cubic HgTe in No. 216 was studied in DFT-r2SCAN, where its unit cell volume (Z = 4) equals 284.0 Å³.
cubic GaNi₂S₄ in No. 227 was studied in HSEsol, where its unit cell volume equals 888.1 Å³ and its number of formula units Z equals 8.
tetragonal AuInO in No. 123 was studied in SevenNet-0 (machine-learned potential) (remark: doubtful: it relaxed to a cell whose proportions differ from the given one's by over 8%), where its unit cell volume (3 atoms) equals 52.89 Å³.
Within SevenNet-l3i5 (machine-learned potential), gamma-TiCu in P4/nmm is found to have a unit cell volume of 57.53 Å³ and a number of formula units Z of 2.
Within DFT-r2SCAN, tetragonal Ga₂Mn₂Th in No. 139 is found to have a unit cell volume of 192.0 Å³ and a number of formula units Z of 2.
Within PET-OMat-S (machine-learned potential), tetragonal ZnMn₃ in No. 139 is found to have a unit cell volume (8 atoms) of 99.39 Å³ and a volume per atom of 12.42 Å³.
monoclinic Ti₃Br₈ in No. 5 was studied in r²SCAN+rVV10, where its unit cell volume equals 586.1 Å³ and its number of formula units Z equals 2.
Sr3In in P4/mmm was studied in DFT-r2SCAN, where its unit cell volume equals 179.3 Å³ and its number of atoms in the cell equals 4.
monoclinic PdTi₄Hf₂Sb in No. 6 was studied in PET-OMat-S (machine-learned potential), where its unit cell volume (8 atoms) equals 146.7 Å³.
Within r²SCAN+D3(BJ), monoclinic GaLa₂SbTe₆ in No. 8 is found to have a unit cell volume (Z = 2) of 735.3 Å³.
orthorhombic RuCo₅Mn₆ in No. 71 was studied in DFT-r2SCAN, where its unit cell volume (Z = 2) equals 284.2 Å³.
Within DFT-HSE06, hexagonal Ag₂ZnLu₃Li₃ in No. 174 is found to have a unit cell volume (9 atoms) of 192.7 Å³.
triclinic LiCsTeBr₅Cl in No. 1 was studied in DFT-r2SCAN, where its unit cell volume equals 344.3 Å³, its number of formula units Z equals 1 and its volume per atom equals 38.26 Å³.
Within DFT-r2SCAN, Sr5CaO6 in C2/m is found to have a unit cell volume of 401.0 Å³ and a number of formula units Z of 2.
Within DFT-HSE06, Ca3SiO in R-3m is found to have a unit cell volume (hexagonal axes) of 948.1 Å³ and a number of formula units Z of 9.
trigonal Bi₄Cd₅Sr in No. 164 was studied in DFT-r2SCAN, where its unit cell volume (Z = 1) equals 310.5 Å³.
hexagonal VSeS in No. 186 was studied in r²SCAN+rVV10, where its unit cell volume equals 114.7 Å³ and its number of atoms in the cell equals 6.
Within DFT (LDA), trigonal VTaC in No. 156 is found to have a unit cell volume (Z = 1) of 35.93 Å³.
orthorhombic TiAu₂Se₃ in No. 44 was studied in DFT-PBEsol, where its unit cell volume (Z = 2) equals 280.2 Å³ and its volume per atom equals 23.35 Å³.
cubic PaON in No. 216 was studied in r²SCAN+rVV10, where its unit cell volume equals 156.4 Å³ and its number of atoms in the cell equals 12.
Within DFT-PBEsol, tetragonal VGaO₄ in No. 113 is found to have a unit cell volume (Z = 2) of 120.8 Å³.
MgZn4S4Se in R3m was studied in rev-vdW-DF2+U, where its unit cell volume (hexagonal axes) equals 618.1 Å³, its number of formula units Z equals 3 and its volume per atom equals 20.60 Å³.
tetragonal BeK₂O₂ in No. 139 was studied in MACE-MPA-0 (machine-learned potential), where its unit cell volume (Z = 2) equals 186.5 Å³.
2H-WSe₂ in No. 194 was studied in DFT (LDA), where its unit cell volume (6 atoms) equals 116.8 Å³.
Within PET-OMat-S (machine-learned potential), cubic BiSb₃ in No. 225 is found to have a unit cell volume (16 atoms) of 456.2 Å³.
LiNbO3-type TiZnO₃ in No. 161 was studied in rigid-ion Morse (force field), where its unit cell volume (hexagonal axes, 30 atoms) equals 303.4 Å³.
Within DFT-PBEsol, orthorhombic Ti₂LiN₃ in No. 71 is found to have a unit cell volume (Z = 2) of 109.4 Å³.
orthorhombic Cd₂ZnSe₃ in No. 24 was studied in DFT-HSE06, where its unit cell volume (Z = 4) equals 575.3 Å³.
trigonal CrScTeO₆ in No. 150 was studied in DFT-r2SCAN, where its unit cell volume (Z = 3) equals 300.8 Å³.
cubic Ni₄HfSc in No. 216 was studied in PET-OMat-S (machine-learned potential), where its unit cell volume (Z = 4) equals 327.7 Å³.
Within DFT-r2SCAN, monoclinic SnLuF₇ in No. 14 is found to have a unit cell volume of 506.2 Å³, a number of formula units Z of 4 and a volume per atom of 14.06 Å³.
monoclinic K₂ScCO₇P in No. 11 was studied in DFT-r2SCAN, where its unit cell volume (Z = 2) equals 376.1 Å³.